r²SCAN predicts that a zirconium dopant on a vanadium site in GeSiTi2V2 (space group P4mm, no. 99) (site fraction 1/8) has a substitution energy of 0.95 eV.